DFT results

NbCoPtAl intermetallic (space group F-43m) was studied in BLYP, where its unit cell volume (Z = 4) equals 248.6 Å³.

Within DFT-r2SCAN, Rh3Pd3Zn3InGa2 (space group Cmm2) is found to have a volume of the conventional unit cell (Z = 2) of 342.8 Å³ and a volume per atom of 14.28 Å³.

GaAl<sub>6</sub>SbAs<sub>6</sub> (space group Imm2) was studied in DFT-PBE, where its cell volume (Z = 2) equals 685.4 Å³.

Within DFT-r2SCAN, SrFe<sub>6</sub>Sb (strontium iron antimonide) (space group P-1) is found to have a unit-cell volume of 1147 Å³ and a number of atoms in the cell of 64.

Within DFT-r2SCAN, Mg2V2O7 (space group P-1) is found to have a cell volume V of 265.3 Å³ and a number of atoms in the cell of 22.

Within DFT-PBEsol, ordered BaN<sub>3</sub>Br<sub>0.5</sub>Cl<sub>0.5</sub> (space group Pm) is found to have a cell volume of 193.4 Å³ and a number of atoms in the cell of 10.

Within SevenNet-0 (machine-learned potential), Sr<sub>2</sub>ZrSnO<sub>6</sub> (strontium zirconium tin oxide) (space group Pm) is found to have a volume of the unit cell (Z = 1) of 189.7 Å³.

Within EAM (force field), Fe<sub>4</sub>CoNi<sub>2</sub> intermetallic (space group R-3m) is found to have a unit-cell volume (hexagonal axes) of 242.1 Å³ and a number of formula units Z of 3.

Sc<sub>2</sub>Ba<sub>2</sub>CuO<sub>6</sub> (scandium barium copper oxide) (space group I4/mmm) was studied in vdW-DF-C09, where its unit cell volume (Z = 2) equals 318.8 Å³.

Within DFT-r2SCAN, AcCrReO<sub>6</sub> (actinium chromium rhenium oxide) (space group F-43m) is found to have a cell volume V of 459.4 Å³ and a number of formula units Z of 4.

Within DFT-r2SCAN, ScVO<sub>4</sub> (scandium vanadium oxide) (space group Cmcm) is found to have a volume of the conventional unit cell (24 atoms) of 312.2 Å³.

Within r²SCAN+D3(BJ)-ATM, BaLaTi<sub>2</sub>O<sub>5</sub> (barium lanthanum titanium oxide) (space group P4/mmm) is found to have a unit cell volume (9 atoms) of 120.6 Å³.

Mg2Ge2P3As (space group Pm) was studied in r²SCAN0, where its volume of the unit cell (16 atoms) equals 360.4 Å³.

Within PBE+D3(BJ), VSnSe<sub>4</sub> (vanadium tin selenide) (space group P-3m1) is found to have a cell volume V of 134.1 Å³, a number of formula units Z of 1 and a volume per atom of 22.34 Å³.

La<sub>2</sub>ScAlO<sub>6</sub> (lanthanum scandium aluminum oxide) (space group C2/m) was studied in DFT-HSE06, where its conventional cell volume (Z = 2) equals 240.0 Å³.

Within DFT-r2SCAN, ScMgZrIn intermetallic (space group Pmmm) is found to have a unit cell volume (Z = 1) of 88.84 Å³.

Zr<sub>2</sub>NbVW<sub>2</sub> intermetallic (space group C2/m) was studied in PET-OMAD-S (machine-learned potential), where its cell volume (Z = 2) equals 215.4 Å³ and its volume per atom equals 17.95 Å³.

Within r²SCAN+U, BaNiInO4 (space group P3) is found to have a volume of the conventional unit cell (21 atoms) of 271.9 Å³ and a volume per atom of 12.95 Å³.

Within DFT-PBEsol, cubic Li<sub>3</sub>Sb is found to have a unit cell volume (16 atoms) of 275.7 Å³.

NbVB (niobium vanadium boride) (space group P3m1) was studied in PET-OMAD-S (machine-learned potential), where its cell volume V equals 38.50 Å³, its number of atoms in the cell equals 3 and its volume per atom equals 12.83 Å³.

Ba<sub>3</sub>Ag<sub>2</sub>Te<sub>4</sub> (barium silver telluride) (space group C2/m) was studied in r²SCAN+rVV10, where its unit cell volume (18 atoms) equals 620.1 Å³.

Within DFT-r2SCAN, NiAs-type PtBi is found to have a unit cell volume of 92.04 Å³, a number of atoms in the cell of 4 and a volume per atom of 23.01 Å³.

Within SG4, Li2MgCdSb2 (space group P-4m2) is found to have a volume of the unit cell of 144.2 Å³, a number of formula units Z of 1 and a volume per atom of 24.03 Å³.

Within DFT-PBE, Ge2SSe (space group R-3m) is found to have a cell volume (hexagonal axes) of 256.3 Å³ and a number of atoms in the cell of 12.

HgZn3SSe3 (space group P3m1) was studied in MACE-MPA-0 (machine-learned potential), where its unit cell volume equals 195.5 Å³, its number of formula units Z equals 1 and its volume per atom equals 24.44 Å³.

Within DFT-PBE, Ag<sub>2</sub>PbSnSe<sub>4</sub> (silver lead tin selenide) (space group I-4) is found to have a unit cell volume (16 atoms) of 502.6 Å³ and a volume per atom of 31.41 Å³.

Ga<sub>3</sub>P<sub>2</sub>N (space group P3m1) was studied in PET-OMAD-S (machine-learned potential), where its cell volume equals 102.2 Å³ and its number of formula units Z equals 1.

In<sub>3</sub>AlO (indium aluminum oxide) (space group Pm-3m) was studied in DFT-r2SCAN, where its cell volume V (5 atoms) equals 106.1 Å³.

CuNb<sub>3</sub>O<sub>8</sub> (copper niobium oxide) (space group P2<sub>1</sub>/c) was studied in vdW-DF3-opt2, where its unit-cell volume equals 555.4 Å³, its number of atoms in the cell equals 48 and its volume per atom equals 11.57 Å³.

Ru<sub>4</sub>RhPt<sub>3</sub> intermetallic (space group P4mm) was studied in DFT-PBEsol, where its cell volume (Z = 1) equals 111.9 Å³.

Within DFT-HSE06, Pb2HfF8 (space group Pnma) is found to have a cell volume (44 atoms) of 647.7 Å³.

Within r²SCAN+rVV10, Rb<sub>2</sub>HgNiCl<sub>6</sub> (rubidium mercury nickel chloride) (space group Fm-3m) is found to have a conventional cell volume (40 atoms) of 1012 Å³ and a volume per atom of 25.30 Å³.